DFT results

crystal	symmetry	system	theory	remark	result
Mn<sub>4</sub>AsTe<sub>2</sub>	I4/mmm, No. 139	double counting: fixed, bands: r2scan, kelvin: 600	r2SCAN+DMFT at 600 K with a fixed double counting, paramagnetic, with an assumed rate for phonons	-	DMFT resistivity at 600 K 1039 μΩ-cm; paramagnetic-state thermoelectric power at 600 K from dynamical mean-field theory -44 μV K⁻¹
Al<sub>8</sub>Mn<sub>4</sub>Sc	I4/mmm, No. 139	-	r2SCAN+DMFT at 600 K with a fixed double counting, paramagnetic, with an assumed rate for phonons	with mostly assumed scattering	DMFT resistivity at 600 K 79 μΩ-cm